Computed values

| Crystal | Symmetry | Theory | Remark | Result |
|---|---|---|---|---|
| TiMn$_{3}$P$_{2}$ | C2/m | r2SCAN | - | cell volume (Z = 6) 465.5 Å³ |
| B$_{5}$O$_{3}$N$_{3}$ | Ama2 | r2SCAN | - | unit cell volume (Z = 4) 432.5 Å³ |
| Sr$_{2}$TiRuO$_{6}$ | P4/mmm | PBE | - | conventional cell volume (10 atoms) 122.3 Å³ |
| ZnSn$_{2}$ | C2/m | LDA | - | cell volume V 134.2 Å³; number of formula units Z 2 |
| SrCuSi | P6$_{3}$/mmc | r2SCAN | - | volume of the conventional unit cell 135.8 Å³; number of atoms in the cell 6 |
| MoCo$_{5}$ | Cmmm | SevenNet-0 (machine-learned potential) | - | unit-cell volume 137.2 Å³; number of formula units Z 2 |
| CuF$_{2}$ | Cmce | rVV10 | - | unit cell volume 142.4 Å³; number of formula units Z 4; volume per atom 11.86 Å³ |
| AgFeC$_{2}$O$_{6}$ | R$\bar{3}$ | PBE | not the ground state | cell volume V (hexagonal axes, Z = 3) 338.4 Å³ |